- AgSc₃N (Pm3̄m, cubic): r2SCAN unit cell volume 86.45 Å³, number of formula units Z 1
- KAgBr₂ (P4/mmm, tetragonal): PET-MAD-S 1.6 (machine-learned potential) volume of the unit cell 320.4 Å³, number of atoms in the cell 12
- Cu₂SiTe₃ (Pnma, orthorhombic): HSE06 unit cell volume (Z = 4) 649.9 Å³, volume per atom 27.08 Å³
- Pd₁₂FeMg₃ (P4/mmm, tetragonal): r2SCAN volume of the unit cell (16 atoms) 239.7 Å³
- Hf2Al3 (Fdd2): PBEsol unit-cell volume 712.5 Å³, number of formula units Z 8, volume per atom 17.81 Å³
- Ba2Au2In (Immm): HSEsol unit cell volume (10 atoms) 296.9 Å³
- MgZr2Ti (P4/mmm): EAM (force field) conventional cell volume 84.60 Å³, number of atoms in the cell 4
- Ag3Au12Sn (P4/mmm): r2SCAN volume of the unit cell (16 atoms) 285.0 Å³, volume per atom 17.81 Å³
- Tl₈CoO (R3̄m, rhombohedral): r2SCAN unit cell volume (hexagonal axes) 1550 Å³, number of formula units Z 6
- SrGe₃S₄ (Pm, monoclinic): r2SCAN cell volume V 179.2 Å³, number of formula units Z 1
- Cu₃PS₄ (copper thiophosphate) (P4̄3m, cubic): r2SCAN-L cell volume (Z = 1) 138.8 Å³
- colquiriite-type lithium strontium aluminum fluoride: r2SCAN+D4 volume of the conventional unit cell (Z = 2) 226.6 Å³